B7NAs6 (space group I-4m2) by PET-OMat-S (machine-learned potential) → unit cell volume (28 atoms) 356.7 Å³, volume per atom 12.74 Å³
AuLi4 (space group I4/m) by r2SCAN+SOC → unit cell volume (Z = 2) 158.1 Å³, volume per atom 15.81 Å³
KSc4Zr3N8 (space group R-3m) by r2SCAN → unit cell volume (hexagonal axes) 600.0 Å³, number of formula units Z 3, volume per atom 12.50 Å³
tetradymite (Bi2Te2S) (space group R-3m) by optB86b-vdW → unit cell volume (hexagonal axes) 475.4 Å³, number of formula units Z 3
Ru3Al2Si (space group Immm) by r2SCAN → unit cell volume 308.4 Å³, number of atoms in the cell 24
NbS4 (space group C2/m) by HSEsol → unit cell volume 541.4 Å³, number of atoms in the cell 20
Cu2InAlSe4 (space group Fmm2) by PBEsol → unit cell volume (32 atoms) 725.0 Å³
ScBi3As4 (space group P4/mmm) by r2SCAN+rVV10 → unit cell volume (8 atoms) 190.9 Å³
TiAlN2 (space group R-3m) by r2SCAN → unit cell volume (hexagonal axes, 12 atoms) 107.2 Å³
Ca3Au2Si4 (space group C2/m) by r2SCAN → unit cell volume (18 atoms) 388.4 Å³
NaS (space group C2/m) by HSE06 → unit cell volume (8 atoms) 169.6 Å³
CdHgZn4S2Te4 (space group C222) by PET-MAD-S 1.6 (machine-learned potential) → unit cell volume (Z = 2) 655.7 Å³
Ba2Cu2PAs (space group Amm2) by PET-MAD-S 1.6 (machine-learned potential) → unit cell volume (12 atoms) 290.6 Å³
Ca2Ni4AlP3 (space group P-4m2) by r2SCAN → unit cell volume (Z = 1) 144.8 Å³
SrO4 (space group C2/c) by r2SCAN+D3(BJ)-ATM → unit cell volume 244.6 Å³, number of atoms in the cell 20
SrAuAs (space group P6_3/mmc) by r2SCAN-L → unit cell volume (6 atoms) 150.3 Å³
HfSnSe2S2 (space group P1) by PBE → unit cell volume (Z = 2) 272.9 Å³, volume per atom 22.74 Å³
CdMn2GeO6 (space group R3) by PET-OMat-S (machine-learned potential) → unit cell volume (hexagonal axes) 339.3 Å³, number of atoms in the cell 30
Pd6AuTe (space group Fm-3m) by r2SCAN → unit cell volume (32 atoms) 512.6 Å³
CoPtGeSi (space group P2_1) by PBE → unit cell volume (8 atoms) 110.8 Å³, volume per atom 13.84 Å³
AuIn2 (space group P-3m1) by PBEsol → unit cell volume 67.73 Å³, number of formula units Z 1
TiSiC2 (space group P3m1) by PBEsol → unit cell volume 46.00 Å³, number of formula units Z 1
Mg3PBr3 (space group Pm) by vdW-DF2 → unit cell volume (7 atoms) 217.1 Å³, volume per atom 31.01 Å³
NaZnP (space group P4/nmm) by r2SCAN → unit cell volume 111.5 Å³, number of formula units Z 2